Q: What does MS0 give for Nb3CrAl2Si2 (space group P3m1)?
A: The unit cell volume (8 atoms) is 132.9 Å³.

Task: estimate the DFT-r2SCAN result for Ba2InGaO5 (space group Cm).
Answer: volume of the unit cell (Z = 2) 291.1 Å³ and volume per atom 16.17 Å³

Q: What does PET-OMAD-S (machine-learned potential) give for Al5PSb4 (space group R3m)?
A: The volume of the conventional unit cell (hexagonal axes) is 816.9 Å³, the number of formula units Z is 3 and the volume per atom is 27.23 Å³.

Task: estimate the DFT-r2SCAN result for MgCo6Ge6 (space group P6/mmm).
Answer: volume of the unit cell 166.0 Å³ and number of atoms in the cell 13

Q: What does HSEsol give for delta-tantalum(III) nitride (space group Fm-3m)?
A: The cell volume V is 82.64 Å³ and the number of formula units Z is 4.

Task: estimate the BEEF-vdW result for AgSbO3 (silver metaantimonate) (space group C2/m).
Answer: conventional cell volume (Z = 4) 299.5 Å³

Task: estimate the rVV10 result for NbMn2Te6 (space group C2/m).
Answer: volume of the unit cell 479.5 Å³ and number of formula units Z 2

Task: estimate the DFT-r2SCAN result for PtRuCu2Al6 (space group P3m1).
Answer: unit cell volume 152.5 Å³ and number of atoms in the cell 10

Task: estimate the DFT-r2SCAN result for KPdS6Br (space group P312) (remark: doubtful: it relaxed to a cell whose proportions differ from the given one's by over 8%).
Answer: unit cell volume 252.6 Å³ and number of atoms in the cell 9

Task: estimate the MACE-MPA-0 (machine-learned potential) result for Mg3Pd3Ga2 (space group Cmcm).
Answer: unit cell volume (Z = 4) 560.2 Å³

Task: estimate the DFT-HSE06 result for FeWO4 (ferrous tungstate) (space group P-1).
Answer: conventional cell volume 135.0 Å³, number of atoms in the cell 12 and volume per atom 11.25 Å³

Q: What does DFT-PBEsol give for Nd2PtO4 (space group Fmmm)?
A: The cell volume V (28 atoms) is 397.2 Å³.

Q: What does DFT-HSE06 give for Na2MgNb4O8 (space group R-3m)?
A: The conventional cell volume (hexagonal axes, 90 atoms) is 1019 Å³.

Q: What does r2SCAN+D4 give for SbTe (space group P-3m1)?
A: The conventional cell volume is 391.9 Å³, the number of atoms in the cell is 12 and the volume per atom is 32.66 Å³.

Task: estimate the MACE-MPA-0 (machine-learned potential) result for ordered CdIn0.5Al1.5O4 (space group Cm).
Answer: cell volume 329.4 Å³ and number of atoms in the cell 28

Task: estimate the PET-OMat-S (machine-learned potential) result for tetragonal strontium titanium trioxide.
Answer: volume of the conventional unit cell (Z = 4) 244.7 Å³